Computed values

EAM (force field) run on Fe4Co5Pd (Cmmm, no. 65) finished: unit cell volume (Z = 2) = 234.0 Å³
r2SCAN+U run on NiIrAsO6 (P-31c, no. 163) finished: unit-cell volume = 184.5 Å³, number of atoms in the cell = 18
r2SCAN+rVV10 run on GeSb2Te4 (R-3m) finished: unit cell volume (hexagonal axes) = 616.2 Å³, number of formula units Z = 3
HSE06 run on vanadium phosphide (VP) (I41md, no. 109) finished: volume of the conventional unit cell (Z = 4) = 102.1 Å³
r²SCAN run on MgFeIr2 (P4/mmm, no. 123) finished: conventional cell volume (4 atoms) = 56.48 Å³
LDA run on W3Mo (P4/nmm) finished: conventional cell volume = 123.3 Å³, number of formula units Z = 2, volume per atom = 15.41 Å³
r²SCAN run on CaPt7Bi2P2 (I4/mmm, no. 139) finished: cell volume = 466.8 Å³, number of formula units Z = 2
PBEsol run on PbTl2Se2O8 (R-3m, no. 166) finished: unit cell volume (hexagonal axes) = 633.6 Å³, number of atoms in the cell = 39, volume per atom = 16.25 Å³